formula & space group & method & 300 K lattice-scattering resistivity in the basal plane [μΩ-cm] & ρc (phonon-limited, 300 K) [μΩ-cm] & electron-phonon coupling strength λ & average distance an electron travels between collisions at room temperature [nm] \\
\hline
Pt3Cd2Cu & P-3m1, no. 164 & r²SCAN & 7.197 & 7.606 & 0.269 & 13.54 \\